DFT results

At the r2SCAN+rVV10 level, Cu2SiSeS2 in Imm2, No. 44 shows a formation energy of -0.5 eV per atom.

According to r2SCAN+rVV10, CsRbPdI4 in Pmmm has a formation energy of -1.1 eV per atom.

At the DFT-PBEsol level, AlSc2InN4 in P2/m, No. 10 shows a formation energy of -1.2 eV per atom.

According to r2SCAN+rVV10, Cs4Hf3Se14 in C2/c, No. 15 has a formation energy of -1.2 eV per atom.

At the DFT (r2SCAN) level, SrAg4F12 in Im-3m, No. 229 shows a formation energy of -1.8 eV per atom.

According to hybrid DFT (HSE06), MgHg2ZnS4 in P3m1, No. 156 has a formation energy of -0.7 eV per atom.

At the DFT (r2SCAN) level, NaCdF4 in P2_1/c, No. 14 shows a formation energy of -2.2 eV per atom.

According to r2SCAN+rVV10, Cu2TeCl6 in R-3 has a formation energy of -0.7 eV per atom.

According to DFT-PBEsol, NpAlGa in P6/mmm (1 + 1 superlattice) has a formation energy of 0.0 eV per atom.

According to DFT (r2SCAN), CsPb(BF4)3 in Cm has a formation energy of -3.1 eV per atom.

At the r2SCAN+rVV10 level, SiPo in R3m, No. 160 shows a formation energy of 0.4 eV per atom.

At the DFT-PBEsol level, Fr2Ga2Bi2O in C2/m shows a formation energy of -0.6 eV per atom.